| formula | space group | method | remark | result |
|---|---|---|---|---|
| tetragonal Ti3Ga4 | #139 | DFT-r2SCAN | - | net magnetic moment 0.00 μB/formula unit |
| triclinic BeTh4Zr2Cl12 | #2 | r2SCAN+rVV10 | - | magnetic moment 0.00 μB per formula unit |
| NaLiRa2F6 | P4/mmm | r2SCAN+rVV10 | - | total spin moment 0.00 μB/formula unit |
| cubic LiRa2AmO6 | #225 | DFT-r2SCAN | - | net moment 0.00 μB/formula unit |
| hexagonal Co4In3Al7 | #194 | DFT-PBE | - | magnetic moment 0.00 μB/formula unit |
| trigonal B4SeS3 | #156 | DFT-r2SCAN | - | net moment 0.00 μB/formula unit |
| triclinic MnSb2F12 | #2 | r2SCAN+U+rVV10 | - | magnetic moment 0.00 μB/formula unit |
| UAl3 | Pm-3m | DFT-r2SCAN | not the ground state | total spin moment 2.70 μB/formula unit |